DFT results

At the r2SCAN+U level, SnMn2AcO6 (space group P1) shows a cell volume (Z = 1) of 129.4 Å³.

At the HSE12 level, Cu2ZnY3 (space group P4/mmm) shows a volume of the unit cell (6 atoms) of 131.8 Å³.

At the BEEF-vdW level, Sn2RbCsO3 (space group R-3m) shows a cell volume (hexagonal axes) of 566.4 Å³, a number of atoms in the cell of 21 and a volume per atom of 26.97 Å³.

At the r2SCAN+U level, Cr2Fe3P6TeO24 (space group R3) shows a unit cell volume (hexagonal axes, Z = 3) of 1277 Å³ and a volume per atom of 11.82 Å³.

According to DFT-r2SCAN, Mo2CsCl7 (space group P21/m) has a conventional cell volume of 572.2 Å³, a number of atoms in the cell of 20 and a volume per atom of 28.61 Å³.

At the optB88-vdW level, Ga2C (space group P63/mmc) shows a volume of the conventional unit cell (6 atoms) of 86.92 Å³.

According to DFT-PBEsol, Pb3In2O5F2 (space group I4/mmm) has a cell volume V of 374.2 Å³ and a number of atoms in the cell of 24.

According to r2SCAN+rVV10, (H3O)4(SO4)2·9H2O (space group Cm) has a cell volume V of 875.6 Å³ and a number of formula units Z of 2.

According to DFT-HSE06, Al3In5N4Sb4 (space group R3m) has a volume of the unit cell (hexagonal axes) of 997.6 Å³ and a number of formula units Z of 3.

According to TPSS, LiCrSe2 (space group P-3m1) has a conventional cell volume of 72.44 Å³ and a number of formula units Z of 1.

At the DFT-PBEsol level, VBaO2S (space group Pmm2) shows a volume of the unit cell of 84.68 Å³, a number of formula units Z of 1 and a volume per atom of 16.94 Å³.

According to DFT-r2SCAN, Ni8Co2FeMn (space group Fmm2) has a conventional cell volume of 523.8 Å³ and a number of formula units Z of 4.

According to vdW-DF-cx, α-SnO (space group P4/nmm) has a cell volume V of 71.62 Å³, a number of formula units Z of 2 and a volume per atom of 17.90 Å³.

At the DFT (LDA) level, Al4Cu2Ni (space group Cmmm) shows a unit cell volume (Z = 2) of 185.9 Å³.

At the DFT-r2SCAN level, InScCsF7 (space group Pmma) shows a volume of the conventional unit cell of 307.4 Å³, a number of formula units Z of 2 and a volume per atom of 15.37 Å³.

According to DFT-r2SCAN, MgSiP2 (space group Cm) has a volume of the unit cell (16 atoms) of 335.2 Å³ and a volume per atom of 20.95 Å³.